Calculated properties

| Formula | Symmetry | Case | Method | Remark | Result |
|---|---|---|---|---|---|
| BO8P2RbZn | P-1 | negative charge carriers (e⁻) | HSE06 + SOC | - | maximum S²σ/τ at 300 K 3.1 ×10¹⁰ W/(m K² s); maximum S²σ/τ at 600 K 8.5 ×10¹⁰ W/(m K² s); maximum S²σ/τ at 900 K 15 ×10¹⁰ W/(m K² s) |
| Ba2I2O | Ibam | p-type transport | r²SCAN + SOC | - | maximum S²σ/τ at 300 K 6.5 ×10¹⁰ W/(m K² s); maximum S²σ/τ at 600 K 13 ×10¹⁰ W/(m K² s); maximum S²σ/τ at 900 K 16 ×10¹⁰ W/(m K² s) |
| BiPtSc | F-43m | negative charge carriers (e⁻) | r²SCAN + SOC | The undoped crystal's own electrons and holes change the coefficient by 10 μV/K or more up to 10¹⁹ per cm³ at 300 K, up to 10²⁰ at 600 K and up to 10²⁰ at 900 K, and the second set's often at heavier doping and lower temperature too. Those values hang on the gap, and on giving electrons and holes the same relaxation time. HSE06 gives these bands no gap | maximum S²σ/τ at 300 K for abs(S) ≥ 100 μV/K 2.9 ×10¹⁰ W/(m K² s); maximum S²σ/τ at 600 K for abs(S) ≥ 100 μV/K 14 ×10¹⁰ W/(m K² s) |
| Y2Be2GeO7 | P-421m | electrons | HSE06 + SOC | - | maximum S²σ/τ at 300 K 2.9 ×10¹⁰ W/(m K² s); maximum S²σ/τ at 600 K 7.8 ×10¹⁰ W/(m K² s); maximum S²σ/τ at 900 K 13 ×10¹⁰ W/(m K² s) |
| S3SnTi | Pnma | negative charge carriers (e⁻) | HSE06 + SOC | - | maximum S²σ/τ at 300 K 14 ×10¹⁰ W/(m K² s); maximum S²σ/τ at 600 K 31 ×10¹⁰ W/(m K² s); maximum S²σ/τ at 900 K 48 ×10¹⁰ W/(m K² s) |
| Bi2Hf3Pt4Sb2 | I-42m | negative charge carriers (e⁻) | HSE06 + SOC | - | maximum S²σ/τ at 300 K 4.6 ×10¹⁰ W/(m K² s); maximum S²σ/τ at 600 K 16 ×10¹⁰ W/(m K² s); maximum S²σ/τ at 900 K 30 ×10¹⁰ W/(m K² s) |
| CaTe2 | I4/mcm | negative charge carriers (e⁻) | r²SCAN + SOC | The undoped crystal's own electrons and holes change the coefficient by 10 μV/K or more up to 10¹⁸ per cm³ at 300 K, up to 10¹⁹ at 600 K and up to 10²⁰ at 900 K, and the second set's often at heavier doping and lower temperature too. Those values hang on the gap, and on giving electrons and holes the same relaxation time. r2SCAN usually makes a gap too narrow. HSE06 gives these bands a gap of 0.58 eV | maximum S²σ/τ at 300 K 68 ×10¹⁰ W/(m K² s); maximum S²σ/τ at 600 K 150 ×10¹⁰ W/(m K² s); maximum S²σ/τ at 900 K 190 ×10¹⁰ W/(m K² s) |
| rocksalt CHf | Fm-3m | negative charge carriers (e⁻) | HSE06 + SOC | - | maximum S²σ/τ at 300 K 2.6 ×10¹⁰ W/(m K² s); maximum S²σ/τ at 600 K 8.6 ×10¹⁰ W/(m K² s); maximum S²σ/τ at 900 K 17 ×10¹⁰ W/(m K² s) |
| ZnBeS2 | Cm | holes | HSE06 + SOC | - | maximum S²σ/τ at 300 K 12 ×10¹⁰ W/(m K² s); maximum S²σ/τ at 600 K 36 ×10¹⁰ W/(m K² s); maximum S²σ/τ at 900 K 62 ×10¹⁰ W/(m K² s) |
| BaCu3InS4 | Ama2 | electrons | HSE06 + SOC | - | maximum S²σ/τ at 300 K 2.1 ×10¹⁰ W/(m K² s); maximum S²σ/τ at 600 K 5.5 ×10¹⁰ W/(m K² s); maximum S²σ/τ at 900 K 9.4 ×10¹⁰ W/(m K² s) |
| AlCdSbSe | R3m | p-type transport | r²SCAN + SOC | The undoped crystal's own electrons and holes change the coefficient by 10 μV/K or more up to 10¹⁸ per cm³ at 900 K, and the second set's often at heavier doping and lower temperature too. Those values hang on the gap, and on giving electrons and holes the same relaxation time. r2SCAN usually makes a gap too narrow. HSE06 gives these bands a gap of 1.06 eV | maximum S²σ/τ at 900 K for abs(S) ≥ 100 μV/K 21 ×10¹⁰ W/(m K² s) |
| O2ScTeY | P2_1/m | negative charge carriers (e⁻) | HSE06 + SOC | - | maximum S²σ/τ at 300 K 7.1 ×10¹⁰ W/(m K² s); maximum S²σ/τ at 600 K 19 ×10¹⁰ W/(m K² s); maximum S²σ/τ at 900 K 35 ×10¹⁰ W/(m K² s) |
| Au4P10Sn | R3m | p-type transport | r²SCAN + SOC | The undoped crystal's own electrons and holes change the coefficient by 10 μV/K or more up to 10²⁰ per cm³ at 300 K, up to 10²⁰ at 600 K and up to 10²¹ at 900 K, and the second set's often at heavier doping and lower temperature too. Those values, of which some even have their sign reversed, hang on the overlap, and on giving electrons and holes the same relaxation time. r2SCAN can close a real gap. HSE06 gives these bands no gap | maximum S²σ/τ at 300 K 4.3 ×10¹⁰ W/(m K² s); maximum S²σ/τ at 600 K 9.0 ×10¹⁰ W/(m K² s); maximum S²σ/τ at 900 K 13 ×10¹⁰ W/(m K² s) |
| Sr3AlHO4 | I4/mcm | holes | r²SCAN + SOC | - | maximum S²σ/τ at 300 K 20 ×10¹⁰ W/(m K² s); maximum S²σ/τ at 600 K 35 ×10¹⁰ W/(m K² s); maximum S²σ/τ at 900 K 39 ×10¹⁰ W/(m K² s) |
| C3GaNSi3 | Pm | p-type transport | r²SCAN + SOC | - | maximum S²σ/τ at 300 K 7.4 ×10¹⁰ W/(m K² s); maximum S²σ/τ at 600 K 28 ×10¹⁰ W/(m K² s); maximum S²σ/τ at 900 K 54 ×10¹⁰ W/(m K² s) |
| AuCoS2 | R-3m | p-type transport | HSE06 + SOC | - | maximum S²σ/τ at 300 K 4.8 ×10¹⁰ W/(m K² s); maximum S²σ/τ at 600 K 17 ×10¹⁰ W/(m K² s); maximum S²σ/τ at 900 K 37 ×10¹⁰ W/(m K² s) |
| Au2F8Hg | P4/mcc | p-type transport | HSE06 + SOC | - | maximum S²σ/τ at 300 K 11 ×10¹⁰ W/(m K² s); maximum S²σ/τ at 600 K 18 ×10¹⁰ W/(m K² s); maximum S²σ/τ at 900 K 19 ×10¹⁰ W/(m K² s) |
| C16H16I2O14Zn2 | C2 | negative charge carriers (e⁻) | r²SCAN + SOC | The electrons are so heavy that they may hop rather than move in bands, which the calculation assumes | maximum S²σ/τ at 300 K 1.1 ×10¹⁰ W/(m K² s); maximum S²σ/τ at 600 K 0.71 ×10¹⁰ W/(m K² s); maximum S²σ/τ at 900 K 0.70 ×10¹⁰ W/(m K² s) |
| LaTe2 | Pma2 | negative charge carriers (e⁻) | r²SCAN + SOC | The undoped crystal's own electrons and holes change the coefficient by 10 μV/K or more up to 10²⁰ per cm³ at 300 K, up to 10²⁰ at 600 K and up to 10²¹ at 900 K, and the second set's often at heavier doping and lower temperature too. Those values, of which some even have their sign reversed, hang on the overlap, and on giving electrons and holes the same relaxation time. r2SCAN can close a real gap. HSE06 gives these bands no gap | maximum S²σ/τ at 300 K 9.7 ×10¹⁰ W/(m K² s); maximum S²σ/τ at 600 K 20 ×10¹⁰ W/(m K² s); maximum S²σ/τ at 900 K 25 ×10¹⁰ W/(m K² s) |
| zircon-type YAsO4 | I41/amd | holes | r²SCAN + SOC | - | maximum S²σ/τ at 300 K 23 ×10¹⁰ W/(m K² s); maximum S²σ/τ at 600 K 49 ×10¹⁰ W/(m K² s); maximum S²σ/τ at 900 K 58 ×10¹⁰ W/(m K² s) |
| Cu4In3AlSe8 | P1 | holes | HSE06 + SOC | - | maximum S²σ/τ at 300 K 8.1 ×10¹⁰ W/(m K² s); maximum S²σ/τ at 600 K 25 ×10¹⁰ W/(m K² s); maximum S²σ/τ at 900 K 43 ×10¹⁰ W/(m K² s) |
| O6SbScTi | P-31c | p-type transport | HSE06 + SOC | - | maximum S²σ/τ at 300 K 21 ×10¹⁰ W/(m K² s); maximum S²σ/τ at 600 K 40 ×10¹⁰ W/(m K² s); maximum S²σ/τ at 900 K 45 ×10¹⁰ W/(m K² s) |
| Bi2OSe2 | Cmc21 | holes | r²SCAN + SOC | The undoped crystal's own electrons and holes change the coefficient by 10 μV/K or more up to 10¹⁸ per cm³ at 600 K and up to 10¹⁹ at 900 K, and the second set's often at heavier doping and lower temperature too. Those values, of which some even have their sign reversed, hang on the gap, and on giving electrons and holes the same relaxation time. r2SCAN usually makes a gap too narrow. HSE06 gives these bands a gap of 0.79 eV | maximum S²σ/τ at 300 K for abs(S) ≥ 100 μV/K 6.1 ×10¹⁰ W/(m K² s) |
| BaCaSi | Pnma | negative charge carriers (e⁻) | r²SCAN + SOC | The undoped crystal's own electrons and holes change the coefficient by 10 μV/K or more up to 10¹⁸ per cm³ at 600 K and up to 10¹⁹ at 900 K, and the second set's often at heavier doping and lower temperature too. Those values hang on the gap, and on giving electrons and holes the same relaxation time. r2SCAN usually makes a gap too narrow. HSE06 gives these bands a gap of 0.68 eV | maximum S²σ/τ at 300 K 2.5 ×10¹⁰ W/(m K² s); maximum S²σ/τ at 900 K 17 ×10¹⁰ W/(m K² s) |
| K2NaBP2 | C2/m | holes | HSE06 + SOC | - | maximum S²σ/τ at 300 K 8.6 ×10¹⁰ W/(m K² s); maximum S²σ/τ at 600 K 16 ×10¹⁰ W/(m K² s); maximum S²σ/τ at 900 K 22 ×10¹⁰ W/(m K² s) |
| BaSb2Xe5F22 | Fmmm | electrons | HSE06 + SOC | - | maximum S²σ/τ at 300 K 3.9 ×10¹⁰ W/(m K² s); maximum S²σ/τ at 600 K 6.6 ×10¹⁰ W/(m K² s); maximum S²σ/τ at 900 K 6.8 ×10¹⁰ W/(m K² s) |
| kesterite-type Cu2Se4SnZn | - | negative charge carriers (e⁻) | r²SCAN + SOC | The undoped crystal's own electrons and holes change the coefficient by 10 μV/K or more up to 10¹⁸ per cm³ at 300 K, up to 10¹⁹ at 600 K and up to 10¹⁹ at 900 K, and the second set's often at heavier doping and lower temperature too. Those values hang on the gap, and on giving electrons and holes the same relaxation time. r2SCAN usually makes a gap too narrow. HSE06 gives these bands a gap of 0.75 eV | maximum S²σ/τ at 300 K for abs(S) ≥ 100 μV/K 0.44 ×10¹⁰ W/(m K² s); maximum S²σ/τ at 600 K for abs(S) ≥ 100 μV/K 12 ×10¹⁰ W/(m K² s) |
| B20 AlPt | - | p-type transport | HSE06 + SOC | - | maximum S²σ/τ at 300 K 11 ×10¹⁰ W/(m K² s); maximum S²σ/τ at 600 K 32 ×10¹⁰ W/(m K² s); maximum S²σ/τ at 900 K 49 ×10¹⁰ W/(m K² s) |
| Cu2F8Sr | I422 | negative charge carriers (e⁻) | r²SCAN + SOC | The electrons are so heavy that they may hop rather than move in bands, which the calculation assumes | maximum S²σ/τ at 300 K 8.8 ×10¹⁰ W/(m K² s); maximum S²σ/τ at 600 K 8.0 ×10¹⁰ W/(m K² s); maximum S²σ/τ at 900 K 6.3 ×10¹⁰ W/(m K² s) |
| O6Si2Sn | C2/c | negative charge carriers (e⁻) | r²SCAN + SOC | - | maximum S²σ/τ at 300 K 2.9 ×10¹⁰ W/(m K² s); maximum S²σ/τ at 600 K 7.9 ×10¹⁰ W/(m K² s); maximum S²σ/τ at 900 K 14 ×10¹⁰ W/(m K² s) |
| SrYSi4N7 | P63mc | electrons | HSE06 + SOC | - | maximum S²σ/τ at 300 K for abs(S) ≥ 100 μV/K 3.4 ×10¹⁰ W/(m K² s); maximum S²σ/τ at 600 K for abs(S) ≥ 100 μV/K 20 ×10¹⁰ W/(m K² s) |
| LaY2ScSe6 | R3 | holes | r²SCAN + SOC | - | maximum S²σ/τ at 300 K for abs(S) ≥ 100 μV/K 6.2 ×10¹⁰ W/(m K² s) |